Simulation summary

| compound | space group | functional | result |
|---|---|---|---|
| Ge3 Si2 Sn1 | C222_1 | DFT (r2SCAN) | volume of the conventional unit cell 563.3 Å³; number of formula units Z 4; volume per atom 23.47 Å³ |
| CdSe3I2 | P-1 | DFT (r2SCAN) | volume of the conventional unit cell 1322 Å³; number of formula units Z 6 |
| I1 Mo1 P1 | P-6m2 | PBE+D3(BJ) | volume of the conventional unit cell (Z = 2) 119.3 Å³ |
| SrZrO3 | Pnma | revTPSS | volume of the conventional unit cell 279.2 Å³; number of formula units Z 4 |
| cubic perovskite calcium hafnate | Pm-3m | PET-OMAD-S (machine-learned potential) | volume of the conventional unit cell (5 atoms) 67.10 Å³ |
| Ba1 Na1 S3 Sb1 | P2_1/c | r2SCAN+rVV10 | volume of the conventional unit cell (24 atoms) 646.8 Å³ |
| F1 O4 Rb1 S1 | P-1 | DFT (r2SCAN) | volume of the conventional unit cell 216.0 Å³; number of formula units Z 2; volume per atom 15.43 Å³ |
| TiGe2O6 | C2/c | DFT (r2SCAN) | volume of the conventional unit cell 463.0 Å³; number of formula units Z 4 |
| NaSbP2S6 | P21 | DFT (r2SCAN) | volume of the conventional unit cell (20 atoms) 474.6 Å³; volume per atom 23.73 Å³ |
| W5Ge3 (tungsten germanide) | I4/mcm | PET-OMAD-S (machine-learned potential) | volume of the conventional unit cell 479.3 Å³; number of formula units Z 4; volume per atom 14.98 Å³ |
| Ag-Ni-Au-In compound AgNi3Au3In3 | P3m1 | DFT (r2SCAN) | volume of the conventional unit cell 175.8 Å³; number of formula units Z 1 |
| Ba-Sm-Pt compound BaSmPt4 | F-43m | MACE-MPA-0 (machine-learned potential) | volume of the conventional unit cell 496.9 Å³; number of atoms in the cell 24 |
| CsCo(SO4)2 | P-1 | r2SCAN+U | volume of the conventional unit cell 181.3 Å³; number of formula units Z 1 |
| C3H5P3O8 | Cmc2_1 | rVV10 | volume of the conventional unit cell (76 atoms) 775.5 Å³; volume per atom 10.20 Å³ |
| SrCoO2F | P21 | r2SCAN+U | volume of the conventional unit cell (20 atoms) 251.0 Å³; volume per atom 12.55 Å³ |
| Li2LaIn | Fm-3m | RPBE+D3 | volume of the conventional unit cell 368.5 Å³; number of atoms in the cell 16 |